Task: estimate the PET-OMat-S (machine-learned potential) result for InGa5Sb6 (P3m1).
Answer: unit cell volume 373.7 Å³, number of atoms in the cell 12 and volume per atom 31.14 Å³

Q: What does r2SCAN give for PmCu2BS4 (Ama2)?
A: The unit cell volume is 541.4 Å³ and the number of formula units Z is 4.

Task: estimate the r²SCAN+rVV10 result for Al4Sb3As (P-43m).
Answer: unit cell volume (8 atoms) 219.8 Å³ and volume per atom 27.48 Å³

Q: What does r2SCAN give for orthorhombic CsPbBr3 (Pnma)?
A: The unit cell volume is 769.3 Å³ and the number of formula units Z is 4.